Computed values

| formula | symmetry | functional | result |
|---|---|---|---|
| AlICl4 | C2/c, No. 15 | rev-vdW-DF2 | energy above competing phases 36 meV/atom |
| LiLuO2 | R-3m, No. 166 | r2SCAN | energy above competing phases 76 meV/atom |
| YSe2S | Cmcm, No. 63 | r2SCAN+rVV10 | energy above competing phases -7 meV/atom; states at Fermi level 0.15 per eV per atom |
| RuB3 | P-6m2, No. 187 | r2SCAN | energy above competing phases 72 meV/atom; states at Fermi level 0.56 per eV per atom |
| RbMg2GaF6 | R3m, No. 160 | r2SCAN | energy above competing phases 112 meV/atom |
| NpOsPt | Cm | PBE | energy above competing phases 42 meV/atom; states at Fermi level 2.29 per eV per atom |
| CuCoF6 | C2/m, No. 12 | r2SCAN+U | energy above competing phases 9 meV/atom |
| NaInO2 | I41/amd, No. 141 | r2SCAN | energy above competing phases 58 meV/atom |
| CsP2ON3 | Imma, No. 74 | r2SCAN+rVV10 | energy above competing phases 79 meV/atom |
| LaCo | R-3m, No. 166 | r2SCAN | energy above competing phases 16 meV/atom; states at Fermi level 0.70 per eV per atom |
| ScBeSi | P4/nmm, No. 129 | r2SCAN | energy above competing phases 109 meV/atom; states at Fermi level 0.59 per eV per atom |
| Pb2HgCl6 | P-62m, No. 189 | r2SCAN+rVV10 | energy above competing phases 71 meV/atom |
| Ti4AlSnC2 | P-6m2 | r2SCAN | energy above competing phases 5 meV/atom |
| Zn3S2Cl2 | Cm, No. 8 | r2SCAN | energy above competing phases 63 meV/atom |
| LaCoO3 | P-1 | r2SCAN+U | energy above competing phases -30 meV/atom |
| BaCd2Pb2 | I4/mmm, No. 139 | r2SCAN+rVV10 | energy above competing phases -6 meV/atom; states at Fermi level 0.42 per eV per atom |